Simulation summary

Ba3Bi6MgSe13 (P21/m) | r2SCAN+rVV10 | occupation n_5p per Ba atom: 6.0 | mean energy of the filled barium 5p states measured from the valence band edge: -12.67 eV | occupation n_6s per Bi atom: 2.0 | mean energy of the filled bismuth 6s states measured from the valence band edge: -10.37 eV | occupation n_6p per Bi atom: 2.3 | occupation n_4p per Se atom: 4.8
NbGa2Al (I4/mmm, tetragonal) | r2SCAN | DOS at E_F: 0.14 per eV per atom
ScFeGe (P-62m, hexagonal) | r2SCAN | phonon free energy F_ph(50 K): 35 meV atom⁻¹ | phonon free energy F_ph(100 K): 32 meV atom⁻¹ | phonon free energy F_ph(200 K): 17 meV atom⁻¹ | phonon free energy F_ph(298 K): -9 meV atom⁻¹ | phonon free energy F_ph(600 K): -132 meV atom⁻¹ | phonon free energy F_ph(1000 K): -353 meV atom⁻¹
AlB2-type VB2 (P6/mmm), at 300 K | r2SCAN | median mean free path of heat-carrying phonons: 340 nm | median v_g of heat-carrying phonons: 6.3 km/s | median relaxation time τ of the heat carriers: 47 ps
copper zinc silicon selenide (I-4, tetragonal), positive charge carriers (holes) | HSE06 + SOC | maximum PF/τ at 300 K with a Seebeck coefficient of at least 100 μV/K in magnitude: 11 ×10¹⁰ W/(m K² s)
Ge2Te2S (Cmc2_1, orthorhombic), (100) surface, 5.8 Å slab | r2SCAN | density of states within about 0.2 eV of the Fermi energy: 0.393 states/eV per atom
Ba3GeO5 (R3m) | r2SCAN (remark: signs depend on the cell's orientation) | nonlinear optical coefficient d33: -5.36 pm/V | nonlinear optical coefficient d31: 3.17 pm/V | nonlinear optical coefficient d22: 1.45 pm/V
L21 Co2NbGa | r2SCAN+DMFT at 600 K with a fixed double counting | magnetic-ion contribution to the states at the poorer edge of the DMFT gap (0 if there is no gap or a wide band sets it): 0.00 % | DMFT average long-lived local moment per Co atom: 0.51 Bohr magnetons
Ba7Zr(BO3)6 (R-3, rhombohedral) | r2SCAN | bulk modulus divided by modulus of rigidity: 1.92 | longitudinal sound velocity v_L: 4.51 km/s | transverse sound velocity: 2.50 km/s | Debye-averaged speed of sound: 2.79 km/s | θ_D: 336 K | minimum phonon thermal conductivity: 0.87 W/(m·K)
Bi3In5S12 (C2/m) | HSE06 + SOC | intrinsic σ/τ along the most conductive axis at 900 K: 0.00012 ×10¹⁸ per Ω m s | relaxation-time-normalized conductivity at 900 K (undoped, second-highest principal value): 2.3e-05 ×10¹⁸ per Ω m s | electrical conductivity divided by relaxation time (undoped, third-best conducting axis, 900 K): 8.1e-06 ×10¹⁸ per Ω m s
MnGa2 (P4/mmm, tetragonal) | r2SCAN | K_0: 83 GPa
CrIr2Al8 (Immm, orthorhombic) | r2SCAN | shear modulus: 95.5 GPa | elastic modulus: 235 GPa | Poisson coefficient: 0.23 | ρ: 6.68 g cm⁻³ | incompressibility K: 144 GPa | universal anisotropy: 0.25